monoclinic BiSe2 (C2/m), two-dimensional structure, 1 layer thick
functional: HSE06+D3
surface ionization potential: 5.87 eV

InI (Cmcm)
functional: r²SCAN+rVV10
band gap pressure coefficient: -273 meV/GPa
calculated derivative of the band gap with respect to ln V: 5.21 eV
calculated direct-gap volume deformation potential aV: 3.40 eV
bulk modulus −V(∂P/∂V): 19.0 GPa

rhombohedral Ti3NbFe8 (R3m)
functional: r2SCAN meta-GGA
Vzz at the Nb nucleus: -0.39 ×10²¹ V/m²
Nb-site field-gradient asymmetry parameter: 0.00
absolute value of eQV_zz/h at the niobium nucleus: 2.98 MHz
highest nuclear quadrupole resonance frequency of niobium: 0.497 MHz

orthorhombic K2CdPb (Cmcm)
functional: HSE06 hybrid DFT
calculated band-gap energy: 0.21 eV

rutile SnO2 (P42/mnm), Ga on Sn's site
functional: r²SCAN with HSE06 band edges
remark: further charges may be stable
no. of unpaired e⁻ (charge 0): 1
no. of unpaired e⁻ (charge -1): 0.00

trigonal PbBi4Te7 (P-3m1)
functional: r²SCAN + SOC
remark: The undoped crystal's own electrons and holes change the coefficient by 10 μV/K or more up to 10¹⁹ per cm³ at 300 K, up to 10²⁰ at 600 K and up to 10²⁰ at 900 K, and the second set's often at heavier doping and lower temperature too. Those values hang on the gap, and on giving electrons and holes the same relaxation time. r2SCAN usually makes a gap too narrow. HSE06 gives these bands a gap of 0.07 eV
c-axis Seebeck coefficient αc (undoped, T = 600 K): 259 μV/K

monoclinic CeHg3Se2F6 (C2/m)
functional: r²SCAN+rVV10 shifted to the HSE06 gap
zero-frequency electronic refractive index: 2.23
high-frequency relative permittivity: 4.96
refractive index n (λ = 589 nm): 2.35
long-wavelength birefringence: 0.261
Δn(589 nm): 0.310
direct optical absorption onset E_onset at 1 μm⁻¹: 2.78 eV

Ta3NbS8 (R-3m)
functional: r²SCAN+rVV10
lightness in the CIE L*a*b* color space: 70
a*: -2
color parameter b*: 28
colour coordinate C* (CIELAB): 28

monoclinic In6Ga2Te5SeS2 (Cm)
functional: rev-vdW-DF2
mean separation ⟨d⟩ between selenium and its 3 closest neighbors: 2.579 Å
mean separation ⟨d⟩ between tellurium and its 3 closest neighbors: 2.806 Å

macedonite (PbTiO3), (110) plane strained biaxially by +3%
functional: SCAN+rVV10
strain energy per atom: 13.16 meV/atom
mean in-plane normal stress in the tension-positive convention: 5.730 GPa

ZnS (P3m1), P on S's site, site 1a at 0 0 0.09
functional: HSE06 hybrid DFT
(+/0) defect level above the top of the valence band: 0.34 eV
(+/0) defect level below the bottom of the conduction band: 3.04 eV
(0/−) defect level above the top of the valence band: 0.93 eV
(0/−) defect level below the bottom of the conduction band: 2.46 eV
measured: ZnS (phase not stated): defect level above the valence band 550 meV (for P, acceptor)

cubic MnFe3S4 (P-43m)
functional: r2SCAN meta-GGA
Mn–S nearest-neighbor distance: 2.29 Å
Fe–S nearest-neighbor distance: 2.33 Å

a-Al2O3/InGaP2 insulator-semiconductor interface
functional: r²SCAN with hybrid band edges
remark: a learned potential made the glass; this method failed its lab check
conduction band offset (Al2O3 relative to InGaP2): 2.255 eV
valence band offset (barrier for holes): 3.254 eV

rhombohedral Sc4CoIr2Zn (R-3m)
functional: r2SCAN meta-GGA
remark: metallic, and in good metals electrons carry most of the heat
Pugh ratio (K/G): 2.23
longitudinal wave velocity: 4.95 km s⁻¹
transverse elastic wave velocity vt: 2.62 km s⁻¹
vm: 2.93 km s⁻¹
characteristic Debye temperature Θ: 340 K
amorphous limit of the lattice thermal conductivity: 0.86 W/m-K

cubic TiPtZnAl (F-43m)
functional: r2SCAN meta-GGA
absorption cross section per unit volume of a small sphere in water from 400 to 700 nm: 13 μm²/μm³
absorption cross section per unit volume of a small sphere in water from 700 to 1350 nm: 3.9 μm²/μm³

orthorhombic YFeAl (Amm2)
functional: r2SCAN meta-GGA
ρλ along the worst axis: 47.1 ×10⁻¹⁶ Ω m²

Ti6VBi (Amm2)
functional: r2SCAN meta-GGA
density of states at the Fermi energy: 0.64 per eV per atom

monoclinic Bi4SeS5 (C2/m)
functional: r²SCAN+rVV10
band gap pressure coefficient: -86.2 meV/GPa
calculated derivative of the band gap with respect to ln V: 2.30 eV
calculated direct-gap volume deformation potential aV: 2.66 eV
bulk modulus −V(∂P/∂V): 26.7 GPa

Tl2Cu3Br8 (C2/m)
functional: HSE06 hybrid DFT
calculated band-gap energy: 0.66 eV

CrBr2 (Cmc21)
functional: HSE06+D3
remark: not the ground state
bulk modulus K: 14 GPa

orthorhombic Cu2HgSiSe2S2 (Fmm2)
functional: r2SCAN meta-GGA
average on-site force constant of Cu: 59 N/m
average on-site force constant of Hg: 66 N/m
average on-site force constant of Si: 243 N/m
average on-site force constant of Se: 147 N/m
average on-site force constant of S: 150 N/m

hexagonal YPdAs (P63mc)
functional: GGA-PBEsol
remark: without LO-TO splitting
highest Γ-point phonon frequency: 220 cm^-1

monoclinic AlV3O9 (C2/c), F incorporated on the O sublattice (F_O), Wyckoff position 8f (0.17, 0.04, 0.85), at the chemical potential limit most favorable to the defect
functional: r²SCAN with HSE06 band edges
remark: further charges may be stable
formation energy E_f of the defect with charge +1 for a Fermi level at the top of the valence band: -1.77 eV
formation energy E_f of the defect with charge 0 for a Fermi level at the top of the valence band: 1.01 eV
formation energy E_f of the defect with charge -1 for a Fermi level at the top of the valence band: 5.71 eV

tetragonal Lu2MoO6 (I-42m), (103) slab, O-terminated, with O and Lu beneath
functional: r2SCAN meta-GGA
ESS − EV (filled surface states): 0.24 eV
azimuthally averaged tensile surface stress: 1.8 N/m

monoclinic KHfO(AsO4) (C2/c)
functional: HSE06 hybrid DFT
calculated band-gap energy: 4.95 eV

tetragonal Ba2OTe (P4/nmm), O vacancy defect (v_O), in the growth environment that most promotes this defect
functional: r²SCAN+rVV10 with HSE06 band edges
remark: further charges may be stable
formation energy E_f of the defect with charge +2 for a Fermi level at the top of the valence band: -3.83 eV
formation energy E_f of the defect with charge +1 for a Fermi level at the top of the valence band: -2.27 eV

triclinic RbCoNpN3 (P-1)
functional: r2SCAN meta-GGA
V/N: 17.8 Å^3/atom

trigonal PaSc2Os3 (P-3m1)
functional: r2SCAN meta-GGA
Fermi-level DOS projected onto Pa 6d orbitals (per eV per Pa atom): 0.16
Fermi-level DOS projected onto Pa 5f orbitals (per eV per Pa atom): 0.21
Fermi-level DOS projected onto Sc 3d orbitals (per eV per Sc atom): 0.11
Fermi-level DOS projected onto Os 5d orbitals (per eV per Os atom): 0.26

Ta5As2P3 (P-6m2)
functional: GGA-PBEsol
formation energy: -0.86 eV/atom

triclinic SrLa2P2N6 (P-1)
functional: r2SCAN meta-GGA
DOS effective mass md* of the conduction band: 0.69 m0
electron effective density of states (Nc) at 300 K: 1.4e+19 cm^-3
ΔE to next CB: 0.70 eV
mh*: 1.3 m0
hole DOS mass mdh: 2.4 m0
valence-band effective DOS at 300 K: 9.3e+19 cm^-3

tetragonal Nb2FePtSn2 (I-42d)
functional: r2SCAN meta-GGA
high-frequency relative permittivity: 22.5
ionic dielectric constant ε_ion: 15.3
RI: 4.74
double refraction: 0.038
electronic zero-frequency reflectivity R(0): 0.425
clamped-ion polarisability: 23.8 Å³ per formula unit

tetragonal LaAu3In4 (P4/mmm)
functional: r²SCAN+rVV10
bulk modulus K: 90 GPa